DFT results

Crystal  Symmetry  Case  Functional  Highest power factor normalised by the relaxation time at room temperature [×10¹⁰ W/(m K² s)]  Highest power factor normalised by the relaxation time at 600 K [×10¹⁰ W/(m K² s)]  Highest power factor normalised by the relaxation time at 900 K [×10¹⁰ W/(m K² s)]
YBiSe3  P21/m  holes  HSE06 with spin–orbit coupling  4.8  10  17